| Formula | Symmetry | Theory | Result |
|---|---|---|---|
| Al3Cu2Ni2 | I4mm | r²SCAN | cell volume V (14 atoms) 168.8 Å³; volume per atom 12.06 Å³ |
| C4Mo3Si2Ti3 | P3m1 | PBEsol | conventional cell volume (12 atoms) 140.1 Å³ |